{"compound": "H_i at the Ti5Si3(0001)/Si0.5Ge0.5(111) interface", "system": "0.63 × 10¹⁴ atoms per square centimeter", "method": "DFT-r2SCAN", "remark": "an idealized interface; this method failed its lab check", "n-SBH shift relative to the undoped interface [eV]": 0.00}
{"compound": "BiInS3(0 0 1) surface", "space_group": "P2_1/m, No. 11", "system": "top layer S, then Bi", "method": "r2SCAN+rVV10", "outward relaxation of surface S atoms relative to the slab center [angstrom]": -0.34}